Calculated properties

- triclinic Al1 Cu2 In1 S2 Se2 in No. 1: DFT (r2SCAN) incompressibility 73 GPa
- Mg2ZnO3 in Cmc21, Li on Mg's site: r2SCAN with HSE06 band edges (remark: further charges may be stable) (-/0) thermodynamic transition level above the valence band edge 1.52 eV, (-/0) thermodynamic transition level below the conduction band edge 2.78 eV
- amorphous C62Si38 at 2.567 g/cm³: r2SCAN+rVV10 (remark: a learned potential made the glass) harmonic heat capacity at 500 K 1.06 J/g·K, harmonic heat capacity at 600 K 1.13 J/g·K
- BiSc3Ti5O16 in C2/m: DFT (r2SCAN) shear modulus 51 GPa, Young's modulus E 131 GPa
- tetragonal Ge1 La1 O1 Rh1 in No. 129: DFT (r2SCAN) ħω_p 2.57 eV, RMS Fermi velocity 4.35 ×10⁵ m/s, interconnect figure of merit ρλ 36.4 ×10⁻¹⁶ Ω m², lowest plasma frequency ωp 0.96 eV, maximum plasma frequency 3.08 eV, ρλ product along the best axis 26.9 ×10⁻¹⁶ Ω m²
- monoclinic Ca3 Co2 O14 Si4 in No. 8: r2SCAN+U ΔE_hull 81 meV/atom, theoretical density 3.09 g/cm³
- Ni3InSnS2 in R-3m, +1.5% biaxial strain in the (0001) plane: hybrid DFT (HSE06) density of states N(E) averaged over approximately EF ± 0.2 eV 0.304 states/eV per atom, strain energy Es 3.177 meV/atom, mean biaxial stress (tension positive) 2.054 GPa
- orthorhombic Co1 Na1 Np2 O8 in No. 65: DFT (r2SCAN) site-resolved magnetic moment (Co) 2.84 μ_B, site-resolved magnetic moment (Np) 0.97 μ_B
- Fe (110)/matlockite-type BiOCl (001) stack: r2SCAN+rVV10 with HSE06 band edges Schottky barrier Φn -0.15 eV
- EuHBr in P4/nmm, (100) surface, 8.1 Å film: HISS largest single-site spin moment (m_max) 6.839 μ_B
- tetragonal B1 Cu2 In1 S4 in No. 82: DFT (r2SCAN) Vzz at the In nucleus -3.82 ×10²¹ V/m², In quadrupolar asymmetry parameter ηQ 0.00, size of the In NMR quadrupolar coupling CQ 71.3 MHz, highest In NQR frequency 11.9 MHz, Vzz at the B nucleus 0.01 ×10²¹ V/m², B quadrupolar asymmetry parameter ηQ 0.00
- cubic Sc2O3, Sc interstitial: r2SCAN with HSE06 band edges (2+/3+) thermodynamic transition level above the valence band edge 3.80 eV, (2+/3+) thermodynamic transition level below the conduction band edge 1.90 eV, (+/2+) thermodynamic transition level above the valence band edge 4.61 eV, (+/2+) thermodynamic transition level below the conduction band edge 1.08 eV, (0/+) thermodynamic transition level above the valence band edge 4.90 eV, (0/+) thermodynamic transition level below the conduction band edge 0.79 eV